Simulation summary

[r2SCAN] Mg14CrZn (space group Amm2): electric field gradient Vzz at Cr = 0.48 ×10²¹ V/m², ηQ(Cr) = 0.77, abs(CQ) for Cr = 1.74 MHz, Cr NQR frequency ν_NQR (highest line) = 0.950 MHz, electric field gradient Vzz at Zn = -1.30 ×10²¹ V/m², ηQ(Zn) = 0.14
[r2SCAN] IrPd6Ta2 (space group C2/m): electric field gradient Vzz at Ta = 2.41 ×10²¹ V/m², abs(CQ) for Ta = 185 MHz
[r2SCAN] La2Cu3AuAs4 (space group P-4m2): electric field gradient Vzz at La = -0.77 ×10²¹ V/m², ηQ(La) = 0.90, abs(CQ) for La = 3.83 MHz, La NQR frequency ν_NQR (highest line) = 0.749 MHz
[r2SCAN] BiZrIrO6 (space group P-31c): electric field gradient Vzz at Bi = -8.01 ×10²¹ V/m², ηQ(Bi) = 0.00, abs(CQ) for Bi = 81.7 MHz, Bi NQR frequency ν_NQR (highest line) = 13.6 MHz, electric field gradient Vzz at Zr = 5.13 ×10²¹ V/m², ηQ(Zr) = 0.00
[r2SCAN] LiO6RuSr3 (space group R-3c): electric field gradient Vzz at O = 5.74 ×10²¹ V/m², ηQ(O) = 0.05, abs(CQ) for O = 3.56 MHz, O NQR frequency ν_NQR (highest line) = 1.07 MHz
[r2SCAN] KLuS4Si (space group P21): electric field gradient Vzz at K = 0.88 ×10²¹ V/m², ηQ(K) = 0.53, abs(CQ) for K = 1.29 MHz, K NQR frequency ν_NQR (highest line) = 0.673 MHz, electric field gradient Vzz at Lu = 9.32 ×10²¹ V/m², ηQ(Lu) = 0.72
[r2SCAN+rVV10] BiFeLa2Y (space group P4/mmm): electric field gradient Vzz at La = 30.3 ×10²¹ V/m², ηQ(La) = 0.56, abs(CQ) for La = 151 MHz, La NQR frequency ν_NQR (highest line) = 31.2 MHz, electric field gradient Vzz at Y = -16.5 ×10²¹ V/m², ηQ(Y) = 0.00
[r2SCAN] marcasite-type FeSe2 (space group Pnnm): electric field gradient Vzz at Fe = -2.68 ×10²¹ V/m², ηQ(Fe) = 0.84, electric field gradient Vzz at Se = 29.4 ×10²¹ V/m², ηQ(Se) = 0.29
[r2SCAN] Ba2SrBiO6 (space group P-31c): electric field gradient Vzz at O = 6.62 ×10²¹ V/m², ηQ(O) = 0.31, abs(CQ) for O = 4.10 MHz, O NQR frequency ν_NQR (highest line) = 1.21 MHz
[r2SCAN] F17La5Sr (space group Cm): electric field gradient Vzz at Sr = 7.58 ×10²¹ V/m², ηQ(Sr) = 0.26, abs(CQ) for Sr = 55.9 MHz, Sr NQR frequency ν_NQR (highest line) = 9.26 MHz
[r2SCAN+U] Sr8Fe2Ru2O13 (space group C2/m): electric field gradient Vzz at Fe = 5.35 ×10²¹ V/m², ηQ(Fe) = 0.29, electric field gradient Vzz at Ru = 8.83 ×10²¹ V/m², ηQ(Ru) = 0.66, abs(CQ) for Ru = 98.2 MHz, Ru NQR frequency ν_NQR (highest line) = 27.5 MHz
[r2SCAN+rVV10] C13H9MnNO5 (space group Imma): electric field gradient Vzz at N = 5.45 ×10²¹ V/m², ηQ(N) = 0.40, abs(CQ) for N = 2.69 MHz, N NQR frequency ν_NQR (highest line) = 2.29 MHz, electric field gradient Vzz at Mn = 2.41 ×10²¹ V/m², ηQ(Mn) = 0.26
[r2SCAN+rVV10] cubic perovskite Br3CsSn: electric field gradient Vzz at Cs = 0.00 ×10²¹ V/m², electric field gradient Vzz at Sn = 0.00 ×10²¹ V/m², electric field gradient Vzz at Br = 22.9 ×10²¹ V/m², ηQ(Br) = 0.00, abs(CQ) for Br = 171 MHz, Br NQR frequency ν_NQR (highest line) = 85.4 MHz
[r2SCAN] Cl2Cu3S2 (space group P2/m): electric field gradient Vzz at S = 19.8 ×10²¹ V/m², ηQ(S) = 0.20, abs(CQ) for S = 33.2 MHz, S NQR frequency ν_NQR (highest line) = 16.7 MHz, electric field gradient Vzz at Cl = 7.26 ×10²¹ V/m², ηQ(Cl) = 0.23
[r2SCAN] Ti4Nb2Mo (space group P-1): electric field gradient Vzz at Nb = 4.16 ×10²¹ V/m², ηQ(Nb) = 0.39, abs(CQ) for Nb = 32.2 MHz, Nb NQR frequency ν_NQR (highest line) = 5.29 MHz, electric field gradient Vzz at Mo = 6.24 ×10²¹ V/m², ηQ(Mo) = 0.81
[r2SCAN] AgAl2CrIr2Ti2 (space group P-4m2): electric field gradient Vzz at Ti = -0.50 ×10²¹ V/m², ηQ(Ti) = 0.36, abs(CQ) for Ti = 2.96 MHz, Ti NQR frequency ν_NQR (highest line) = 0.626 MHz, electric field gradient Vzz at Cr = 0.41 ×10²¹ V/m², ηQ(Cr) = 0.00
[r2SCAN+rVV10] Cs4GeBr6 (space group R-3c): electric field gradient Vzz at Ge = -0.24 ×10²¹ V/m², ηQ(Ge) = 0.00, abs(CQ) for Ge = 1.14 MHz, Ge NQR frequency ν_NQR (highest line) = 0.190 MHz, electric field gradient Vzz at Br = 14.9 ×10²¹ V/m², ηQ(Br) = 0.14
[r2SCAN] CuCNH2S2 (space group P212121): electric field gradient Vzz at Cu = 2.61 ×10²¹ V/m², ηQ(Cu) = 0.59, abs(CQ) for Cu = 13.9 MHz, Cu NQR frequency ν_NQR (highest line) = 7.33 MHz, electric field gradient Vzz at C = 2.71 ×10²¹ V/m², ηQ(C) = 0.03
[r2SCAN] BiC2GeHf4 (space group P-6m2): electric field gradient Vzz at Ge = -19.5 ×10²¹ V/m², ηQ(Ge) = 0.00, abs(CQ) for Ge = 92.3 MHz, Ge NQR frequency ν_NQR (highest line) = 15.4 MHz, electric field gradient Vzz at C = 0.16 ×10²¹ V/m², ηQ(C) = 0.00
[r2SCAN] ZnSnTeO6 (space group P-31c): electric field gradient Vzz at Zn = 1.65 ×10²¹ V/m², ηQ(Zn) = 0.00, abs(CQ) for Zn = 4.86 MHz, Zn NQR frequency ν_NQR (highest line) = 1.46 MHz, electric field gradient Vzz at Sn = 0.02 ×10²¹ V/m², ηQ(Sn) = 0.00
[r2SCAN+rVV10] AuCdCsSe2 (space group Cmme): electric field gradient Vzz at Cs = 1.48 ×10²¹ V/m², ηQ(Cs) = 0.90, abs(CQ) for Cs = 0.123 MHz, Cs NQR frequency ν_NQR (highest line) = 0.024 MHz, electric field gradient Vzz at Cd = 4.95 ×10²¹ V/m², ηQ(Cd) = 0.29
[r2SCAN] CuNbPd6 (space group P4/mmm): electric field gradient Vzz at Nb = -3.97 ×10²¹ V/m², ηQ(Nb) = 0.00, abs(CQ) for Nb = 30.7 MHz, Nb NQR frequency ν_NQR (highest line) = 5.12 MHz, electric field gradient Vzz at Cu = 0.83 ×10²¹ V/m², ηQ(Cu) = 0.00
[r2SCAN] Pd2Si2Zr (space group Cmc21): electric field gradient Vzz at Zr = 1.66 ×10²¹ V/m², ηQ(Zr) = 0.81, abs(CQ) for Zr = 7.05 MHz, Zr NQR frequency ν_NQR (highest line) = 1.92 MHz
[r2SCAN+rVV10] BiLa3Ru (space group Pnma): electric field gradient Vzz at Ru = 11.7 ×10²¹ V/m², ηQ(Ru) = 0.66, abs(CQ) for Ru = 130 MHz, Ru NQR frequency ν_NQR (highest line) = 36.3 MHz, electric field gradient Vzz at Bi = 3.76 ×10²¹ V/m², ηQ(Bi) = 0.75